PaCs3Te8 (space group I-42m, No. 121) | r2SCAN+SOC | VB spin splitting: 0.00 meV | spin-splitting coefficient α_VB: 0.09 eV Å | spin-orbit-induced spin splitting in the conduction band: 25 meV | spin-splitting coefficient α_CB: 0.15 eV Å
Zn2CdAsI3 (space group Pm, No. 6) | r2SCAN+SOC | VB spin splitting: 0.00 meV | spin-splitting coefficient α_VB: 0.17 eV Å | spin-orbit-induced spin splitting in the conduction band: 0.00 meV | spin-splitting coefficient α_CB: 0.27 eV Å
Rh2Pb2O7 (space group Fd-3m, No. 227) | r2SCAN+SOC | VB spin splitting: 0.00 meV | spin-splitting coefficient α_VB: 0.00 eV Å | spin-orbit-induced spin splitting in the conduction band: 0.00 meV | spin-splitting coefficient α_CB: 0.00 eV Å
TiSc2Ag2S6 (space group P-31m, No. 162) | r2SCAN+SOC | VB spin splitting: 0.00 meV | spin-splitting coefficient α_VB: 0.00 eV Å | spin-orbit-induced spin splitting in the conduction band: 0.00 meV | spin-splitting coefficient α_CB: 0.00 eV Å
C8H3ClO3 (space group P-1, No. 2) | r2SCAN+SOC | VB spin splitting: 0.00 meV | spin-splitting coefficient α_VB: 0.00 eV Å | spin-orbit-induced spin splitting in the conduction band: 0.00 meV | spin-splitting coefficient α_CB: 0.00 eV Å
TiGeTe6 (space group C2/m, No. 12) | r2SCAN+SOC | VB spin splitting: 0.00 meV | spin-splitting coefficient α_VB: 0.00 eV Å | spin-orbit-induced spin splitting in the conduction band: 0.00 meV | spin-splitting coefficient α_CB: 0.00 eV Å
MgZr2F10 (space group C2/c) | r2SCAN+SOC | VB spin splitting: 0.00 meV | spin-splitting coefficient α_VB: 0.00 eV Å | spin-orbit-induced spin splitting in the conduction band: 0.00 meV | spin-splitting coefficient α_CB: 0.00 eV Å
silver hexafluoroarsenate(V) (AgAsF6) (space group R-3, No. 148) | r2SCAN+SOC | VB spin splitting: 0.00 meV | spin-splitting coefficient α_VB: 0.00 eV Å | spin-orbit-induced spin splitting in the conduction band: 0.00 meV | spin-splitting coefficient α_CB: 0.00 eV Å